{"compound": "Hf-Ni-Bi compound HfNiBi", "space_group": "#216", "system": "+1.5% biaxial strain in the (110) plane", "method": "GGA-PBEsol", "lowest q = 0 optical phonon frequency ν_opt (minus sign if imaginary) [1/cm]": 126.3}
{"compound": "Hf2WGa3", "space_group": "R-3m", "method": "r²SCAN", "lowest q = 0 optical phonon frequency ν_opt (minus sign if imaginary) [1/cm]": 77.78}
{"compound": "CaSeS", "space_group": "Cmcm", "method": "LDA", "lowest q = 0 optical phonon frequency ν_opt (minus sign if imaginary) [1/cm]": -67.38}
{"compound": "NaLiSO₄ (sodium lithium sulfate)", "space_group": "#82", "method": "LDA", "lowest q = 0 optical phonon frequency ν_opt (minus sign if imaginary) [1/cm]": 87.08}
{"compound": "HfAgPO₅", "space_group": "#15", "method": "r²SCAN", "lowest q = 0 optical phonon frequency ν_opt (minus sign if imaginary) [1/cm]": 36.33, "average electronic part of the relative permittivity": 3.536, "orientationally averaged refractive index in the long-wavelength limit": 1.881}
{"compound": "ordered InP₀.₄As₀.₆", "space_group": "#8", "system": "at 1.5 GPa", "method": "r²SCAN", "lowest q = 0 optical phonon frequency ν_opt (minus sign if imaginary) [1/cm]": 49.93}
{"compound": "In3Ga2AlP6", "space_group": "Pmm2", "method": "GGA-PBEsol", "lowest q = 0 optical phonon frequency ν_opt (minus sign if imaginary) [1/cm]": 51.36}
{"compound": "ordered Sr₀.₇₅Ca₁.₂₅As", "space_group": "#5", "system": "+3.38% shear strain between [010] and [001]", "method": "r²SCAN", "lowest q = 0 optical phonon frequency ν_opt (minus sign if imaginary) [1/cm]": 37.87}
{"compound": "ZnAg₂GeTe₄", "space_group": "#82", "method": "vdW-DF-cx", "lowest q = 0 optical phonon frequency ν_opt (minus sign if imaginary) [1/cm]": 29.15}
{"compound": "yttrium zirconium tin carbide (YZrSnC)", "space_group": "#186", "method": "GGA-PBEsol", "lowest q = 0 optical phonon frequency ν_opt (minus sign if imaginary) [1/cm]": 57.16, "phonon contribution to the basal-plane electrical resistivity at 300 K [μΩ-cm]": 12.21, "300 K lattice-scattering resistivity along c [μΩ-cm]": 186.7, "electron-phonon coupling strength λ": 0.203, "electron mean free path at 300 K [nm]": 13.52}
{"compound": "In2Pb", "space_group": "Fm-3m", "method": "GGA-PBEsol", "lowest q = 0 optical phonon frequency ν_opt (minus sign if imaginary) [1/cm]": 81.86}
{"compound": "brownmillerite Sr2In2O5", "space_group": "Ima2", "system": "+2% uniaxial strain along [001], other dimensions held", "method": "GGA-PBEsol", "lowest q = 0 optical phonon frequency ν_opt (minus sign if imaginary) [1/cm]": 59.40}
{"compound": "GeSi₃C₃Sn", "space_group": "#6", "method": "r²SCAN", "lowest q = 0 optical phonon frequency ν_opt (minus sign if imaginary) [1/cm]": 89.36}
{"compound": "ZnRb₂GeS₄", "space_group": "#121", "method": "LDA", "lowest q = 0 optical phonon frequency ν_opt (minus sign if imaginary) [1/cm]": 64.95}
{"compound": "calcium copper gallium silicide (CaCuGa₂Si)", "space_group": "#44", "method": "PET-OMat-S (machine-learned potential)", "lowest q = 0 optical phonon frequency ν_opt (minus sign if imaginary) [1/cm]": 53.12}
{"compound": "cesium vanadium nitride (CsVN₂)", "space_group": "#227", "method": "GGA-PBEsol", "lowest q = 0 optical phonon frequency ν_opt (minus sign if imaginary) [1/cm]": 80.87}
{"compound": "sodium lithium tantalum sulfide (Na₂LiTaS₄)", "space_group": "#111", "system": "-1% uniaxial strain along [100]", "method": "GGA-PBEsol", "lowest q = 0 optical phonon frequency ν_opt (minus sign if imaginary) [1/cm]": 38.62}
{"compound": "cesium magnesium hydride (Cs₂MgH₄)", "space_group": "#139", "system": "+2.4% biaxial strain in the (100) plane", "method": "GGA-PBEsol", "lowest q = 0 optical phonon frequency ν_opt (minus sign if imaginary) [1/cm]": 60.08, "average electronic part of the relative permittivity": 3.759, "orientationally averaged refractive index in the long-wavelength limit": 1.939}
{"compound": "SiGeCl4", "space_group": "Pmn21", "system": "+2% biaxial strain in the (100) plane", "method": "LDA", "lowest q = 0 optical phonon frequency ν_opt (minus sign if imaginary) [1/cm]": 14.79}
{"compound": "AgAuSn8", "space_group": "C222", "system": "-2% biaxial strain in the (100) plane", "method": "r²SCAN", "lowest q = 0 optical phonon frequency ν_opt (minus sign if imaginary) [1/cm]": 22.20}
{"compound": "K2NiF4-type calcium orthosilicate", "system": "-1% biaxial strain in the (100) plane", "method": "GGA-PBEsol", "lowest q = 0 optical phonon frequency ν_opt (minus sign if imaginary) [1/cm]": 197.1, "average electronic part of the relative permittivity": 3.798, "orientationally averaged refractive index in the long-wavelength limit": 1.949, "experiment": "unstrained Ca2SiO4 (β (larnite), P21/c): refractive index = 1.715 (at 589 nm)"}
{"compound": "Au-Ag-In compound Au₃AgIn₂", "space_group": "#156", "method": "PET-OMat-S (machine-learned potential)", "lowest q = 0 optical phonon frequency ν_opt (minus sign if imaginary) [1/cm]": 34.08}
{"compound": "ordered In₀.₅Al₀.₅P₀.₇₅As₀.₂₅", "space_group": "#115", "system": "-1.5% uniaxial strain along [110]", "method": "PET-MAD-S 1.6 (machine-learned potential)", "lowest q = 0 optical phonon frequency ν_opt (minus sign if imaginary) [1/cm]": 51.09}
{"compound": "Ca-La-Cu compound CaLa₂Cu", "space_group": "#99", "method": "PET-MAD-S 1.6 (machine-learned potential)", "lowest q = 0 optical phonon frequency ν_opt (minus sign if imaginary) [1/cm]": 55.75}
{"compound": "NaAg3HfSe4", "space_group": "P-43m", "method": "GGA-PBEsol", "lowest q = 0 optical phonon frequency ν_opt (minus sign if imaginary) [1/cm]": 37.68, "average electronic part of the relative permittivity": 5.805, "orientationally averaged refractive index in the long-wavelength limit": 2.409, "n_e − n_o": 0.000}
{"compound": "Ti₄BN₃", "space_group": "#221", "method": "LDA", "lowest q = 0 optical phonon frequency ν_opt (minus sign if imaginary) [1/cm]": 280.4}
{"compound": "Tl4BiSb3", "space_group": "I4/mmm", "method": "r²SCAN+D3(BJ)", "remark": "doubtful: it relaxed to a cell whose proportions differ from the given one's by over 8%", "lowest q = 0 optical phonon frequency ν_opt (minus sign if imaginary) [1/cm]": -110.2}
{"compound": "monoclinic indium orthoniobate", "system": "+3% shear strain between [100] and [010]", "method": "PET-MAD-S 1.6 (machine-learned potential)", "lowest q = 0 optical phonon frequency ν_opt (minus sign if imaginary) [1/cm]": 114.7}
{"compound": "barium zinc oxide (Ba₂ZnO₃)", "space_group": "#36", "method": "rigid-ion Morse (force field)", "remark": "doubtful", "lowest q = 0 optical phonon frequency ν_opt (minus sign if imaginary) [1/cm]": 66.67}
{"compound": "scandium yttrium nitride (ScYN₂)", "space_group": "#65", "method": "GGA-PBEsol", "remark": "doubtful", "lowest q = 0 optical phonon frequency ν_opt (minus sign if imaginary) [1/cm]": -61.22}
{"compound": "Ti2TaNbCu8", "space_group": "C2/m", "method": "r²SCAN", "lowest q = 0 optical phonon frequency ν_opt (minus sign if imaginary) [1/cm]": 82.36}
{"compound": "hexagonal-diamond germanium", "space_group": "#194", "system": "+2% uniaxial strain along [1-100], other dimensions held", "method": "MACE-MPA-0 (machine-learned potential)", "lowest q = 0 optical phonon frequency ν_opt (minus sign if imaginary) [1/cm]": 76.34}